First-principles data

r²SCAN run on Sr1.786Ba0.214In2O5 [Ima2], random alloy finished: ΔH_mix = 1.1 meV atom⁻¹, regular-solution interaction parameter = 0.052 eV per shared site, mass density = 5.80 g/cm3, unit-cell volume increase over the Vegard value = 0.0 %
an optimally tuned hybrid (PBE-based) run on ScCuBaS3 [Cmcm] finished: tuned short-range exact-exchange mixing parameter = 29.7 %, spread of the Wannier function used for tuning = 2.45 Å²
LDA run on C2H2BClF3N [P-1] (remark: doubtful) finished: harmonic mean of the directional hole effective masses = 5.072 m_0
r2SCAN+rVV10 run on ZnInGaTe2S2 [P1] finished: bulk modulus K = 39 GPa
r2SCAN+U run on Co2(TeO3)F2 [Pnma], at 600 K finished: phonon frequency below which 50% of the heat is carried = 54 1/cm, phonon frequency below which 90% of the heat is carried = 200 1/cm
r2SCAN with HSE06 band edges run on cuprite-type Ag2O, Sr substitutional on Ag, in equilibrium with the competing phases the host would decompose into (remark: further charges may be stable) finished: defect formation enthalpy with the Fermi energy at midgap = 1.34 eV
PBEsol+D3 run on KAgO2 [C2/m] (remark: doubtful: it relaxed to a cell whose proportions differ from the given one's by over 8%) finished: softest optical mode frequency at q = 0 (negative if unstable) = 114.7 1/cm
r²SCAN run on Y3Sc2InN6 [Pmm2] finished: cell volume per atom = 13.3 Å³/atom